First-principles data

yttrium orthoferrite [R3̄c]
functional: LDA
remark: other calculations of this phase find no net moment
magnetic moment: 1.00 μB per formula unit

B1 niobium carbide
functional: r2SCAN
total spin moment per formula unit: 0.00 μB

Ni₄Mg₃Si₄N₃ [I4/mmm]
functional: r2SCAN
total spin moment: 0.00 μB/formula unit

Al₂MnV [F4̄3m]
functional: r2SCAN
total spin moment per formula unit: 0.26 μB